## PtS2Cl6 (P-1), at 4 GPa
B3PW91 results
calculated minimum vertical band gap: 3.333 eV

## marcasite FeTe2 (Pnnm), at 300 K
r²SCAN results
third- to second-order force ratio F_3/F_2 in percent at classical thermal displacements: 12
four-phonon scattering as a percentage of all scattering of heat-carrying phonons: 3
coherences' conductivity κ_C as a percentage of total lattice thermal conductivity: 0.00

## BaPdGeSi2 (I4mm)
r²SCAN results
elastic stiffness constant C11: 132 GPa
elastic stiffness constant C12: 57.9 GPa
elastic stiffness constant C13: 48.5 GPa
elastic stiffness constant C33: 114 GPa
elastic stiffness constant C44: 52.0 GPa
elastic stiffness constant C66: 43.0 GPa

## Na3Cr2TiS6 (C2/m)
r²SCAN results
distance to the convex hull: 17 meV per atom
cohesive energy (E_coh): 4.08 eV/atom
theoretical density: 3.16 g/cm³

## FePtCu2 (I4/mmm)
r²SCAN results
shortest Cu–Cu distance: 2.59 Å
NN Fe–Pt separation: 2.59 Å

## 3R-ZnIn2S4
r2SCAN+rVV10 and r2SCAN results
elastic stiffness constant C11: 109 GPa
elastic stiffness constant C12: 49.5 GPa
elastic stiffness constant C13: 28.5 GPa
elastic stiffness constant C33: 64.6 GPa
elastic stiffness constant C44: 13.3 GPa
elastic stiffness constant C14: -4.2 GPa

## C6H8Cl2N2O2Zn (Pc), p-type conduction
r2SCAN + SOC results
remark: The holes are so heavy that they may hop rather than move in bands, which the calculation assumes
maximum S²σ/τ at 300 K: 10 ×10¹⁰ W/(m K² s)
maximum S²σ/τ at 600 K: 8.9 ×10¹⁰ W/(m K² s)
maximum S²σ/τ at 900 K: 7.1 ×10¹⁰ W/(m K² s)

## (O2)PdF5 (P1), (0 1 -1) face, outermost layer F, subsurface F, F and O2Pd
r2SCAN+rVV10 results
work function: 8.95 eV